First-principles data

Li4PaSe4 (C2/m)
functional: DFT (r2SCAN)
minimum lithium–selenium bond distance d_min: 2.55 Å
minimum protactinium–selenium bond distance d_min: 2.85 Å

KHgI (#129)
functional: r2SCAN+rVV10
nearest-neighbour spacing d(Hg–Hg): 3.42 Å
minimum potassium–iodine bond distance d_min: 3.43 Å

Sr5Al2Sn5 (#12)
functional: DFT (r2SCAN)
minimum aluminum–tin bond distance d_min: 2.67 Å
nearest-neighbour spacing d(Sn–Sn): 3.29 Å
minimum strontium–tin bond distance d_min: 3.42 Å
minimum strontium–aluminum bond distance d_min: 3.44 Å

RhSn2 (I4/mcm)
functional: DFT (r2SCAN)
minimum rhodium–tin bond distance d_min: 2.80 Å